Computed values

crystal & space group & case & method & remark & result \\
\hline
argutite (GeO$_2$) & - & F$_\text{O}$–V$_\text{Ge}$ & HSE06 & F_O–v_Ge(+1) can rearrange into a lower defect; the host may rearrange around F_O–v_Ge(+1); F_O–v_Ge can rearrange into a lower defect & net spin moment (charge +1) 0 μB \\
4H-CSi & - & pair made of a vanadium atom occupying a Si lattice site and a vacancy on the C sublattice & HSE06 & another spin is within 0.1 eV & net spin moment (charge 0) 1 μB \\
baddeleyite (O$_2$Zr) & - & Al$_\text{Zr}$–Ta$_\text{Zr}$ & HSE06 & - & net spin moment (charge +1) 1 μB; net spin moment (charge 0) 0 μB; net spin moment (charge -1) 1 μB \\
low quartz (O$_2$Si) & - & Al$_\text{Si}$–Al$_\text{Si}$ & HSE06 & - & net spin moment (charge -2) 0 μB \\
ferroelectric orthorhombic HfO$_2$ & - & Mg$_\text{Hf}$–Mg$_\text{Hf}$ & HSE06 & - & net spin moment (charge -2) 0 μB \\
bixbyite In2O3 & Ia-3 & Hf on In's site next to Zr on In's site & HSE06 & - & net spin moment (charge +2) 0 μB \\
zinc-blende AsGa & F$\bar{4}$3m & Cu$_\text{Ga}$–Li$_\text{i}$ & HSE06 & - & net spin moment (charge 0) 1 μB; net spin moment (charge -1) 0 μB \\
alpha-Al$_2$O$_3$ & - & F$_\text{O}$–H$_\text{i}$ & HSE06 & - & net spin moment (charge +2) 0 μB; net spin moment (charge 0) 0 μB; net spin moment (charge -2) 0 μB \\